{"compound": "Y5SnTe4", "space_group": "I4/m", "method": "r2SCAN+rVV10", "bulk modulus [GPa]": 65}
{"compound": "Ni2FeV3(PO4)6", "space_group": "P1", "method": "r2SCAN+U", "bulk modulus [GPa]": 150}
{"compound": "SrTiNiAs2", "space_group": "C2", "method": "MACE-MPA-0 (machine-learned potential)", "bulk modulus [GPa]": 55}
{"compound": "InB4P4Sb", "space_group": "Imm2", "method": "MACE-MPA-0 (machine-learned potential)", "bulk modulus [GPa]": 112}